DFT results

* BaCa2S6Sr3 in Cm, #8: DFT-r2SCAN unit cell volume 646.5 Å³, number of formula units Z 2
* In3N7Sc4 in R3m, #160: PET-OMAD-S (machine-learned potential) unit cell volume (hexagonal axes, Z = 3) 493.3 Å³
* ScGa35Se36 in P3m1: HSE06+D3 conventional cell volume 1711 Å³, number of formula units Z 1, volume per atom 23.77 Å³
* NbSTe in P-6m2, #187: PBE+D3(BJ) unit cell volume (Z = 2) 128.8 Å³
* Cd2Cl3P3Ti2 in C2/m, #12: PBE+D3(BJ) volume of the unit cell 407.3 Å³, number of formula units Z 2, volume per atom 20.36 Å³
* LiBiF4 in I41/a: DFT-r2SCAN volume of the unit cell 311.5 Å³, number of atoms in the cell 24
* AlGaLu2O6 in C2/m, #12: DFT-PBE conventional cell volume 223.7 Å³, number of formula units Z 2
* IrO6Sc3 in R-3, #148: DFT-HSE06 cell volume V (hexagonal axes) 699.0 Å³, number of atoms in the cell 60
* MAX-phase CGaV2: AM05 unit cell volume (8 atoms) 92.71 Å³, volume per atom 11.59 Å³
* AgLaO2 in R-3m, #166: DFT-PBEsol volume of the conventional unit cell (hexagonal axes, Z = 3) 227.8 Å³, volume per atom 18.98 Å³
* La3Ta2N6 in I4/mmm: DFT-r2SCAN unit-cell volume 334.2 Å³, number of atoms in the cell 22, volume per atom 15.19 Å³
* GeO2 in P63/mmc, #194: DFT-PBEsol conventional cell volume (Z = 4) 257.5 Å³, volume per atom 21.46 Å³
* Ag2GaInS4 in I-4, #82: r²SCANh unit cell volume 368.0 Å³, number of formula units Z 2
* Pt2RhTa3 in P4/mmm, #123: MS0 unit-cell volume (6 atoms) 93.51 Å³
* PbTe2 in I4/mcm, #140: LAK unit cell volume (Z = 4) 438.9 Å³
* V6SnGe in P-6m2: PET-OMAD-S (machine-learned potential) volume of the conventional unit cell 112.5 Å³, number of formula units Z 1, volume per atom 14.06 Å³